DFT results

crystal  symmetry  functional  result
Ca2Hf2ZrO8  C2/m  MACE-MPA-0 (machine-learned potential)  unit cell volume 378.2 Å³; number of atoms in the cell 26
NbW2  Fmmm  rev-vdW-DF2  unit-cell volume 198.1 Å³; number of atoms in the cell 12
La4LuSc3O12  P-1  PET-MAD-S 1.6 (machine-learned potential)  conventional cell volume 271.0 Å³; number of formula units Z 1
Mg2ZrSiO6  R3  SevenNet-0 (machine-learned potential)  cell volume V (hexagonal axes) 310.5 Å³; number of atoms in the cell 30
monoclinic Ga2S3  Cc  PBE+D3(BJ)  cell volume V (Z = 4) 426.6 Å³
SrPbLa2CoTe2O12  R3  r²SCAN  unit-cell volume (hexagonal axes, Z = 3) 753.2 Å³
Ca4PBiBr2  P2/m  MS-B86bl  conventional cell volume 254.0 Å³; number of atoms in the cell 8
KLiN2H4S2O6  P21  r²SCAN  unit cell volume (32 atoms) 373.8 Å³
Mg4AuGa3  P4/mmm  r²SCAN  conventional cell volume (8 atoms) 145.9 Å³; volume per atom 18.24 Å³
Ta2WCu  Fm-3m  vdW-DF-cx  conventional cell volume (16 atoms) 255.2 Å³
B4As3P  P63mc  MS1  volume of the conventional unit cell 211.2 Å³; number of atoms in the cell 16; volume per atom 13.20 Å³
Ta3Ir7Cu10  P4/mmm  GGA-PBE  volume of the unit cell 273.8 Å³; number of atoms in the cell 20